Calculated properties

compound & symmetry & case & method & result \\
\hline
Co2Mn0.25Ta0.75Al & Fm-3m & random alloy & r2SCAN & mean abs. μ$_{spin}$ in Co spheres 1.04 Bohr magnetons; mean abs. μ$_{spin}$ in Ta spheres 0.13 Bohr magnetons; mean abs. μ$_{spin}$ in Mn spheres 3.40 Bohr magnetons \\
Mg0.75Mn0.25Te & P63mc & random alloy & r²SCAN+rVV10 & mean abs. μ$_{spin}$ in Mn spheres 4.40 Bohr magnetons \\
Mg$_{x}$Pd$_{1-x}$F$_{2}$ (x = 0.5) & P4$_{2}$/mnm & disordered solid solution & r2SCAN & mean abs. μ$_{spin}$ in Pd spheres 1.38 Bohr magnetons; mean abs. μ$_{spin}$ in F spheres 0.05 Bohr magnetons \\
Pd$_{1-x}$Pt$_{x}$ (x = 0.508) & Fm$\bar{3}$m & disordered solid solution & r2SCAN & mean abs. μ$_{spin}$ in Pt spheres 0.36 Bohr magnetons; mean abs. μ$_{spin}$ in Pd spheres 0.32 Bohr magnetons \\
Ba$_{3}$MnVO$_{8}$ & R$\bar{3}$m & disordered solid solution & r²SCAN+U & mean abs. μ$_{spin}$ in Mn spheres 1.53 Bohr magnetons \\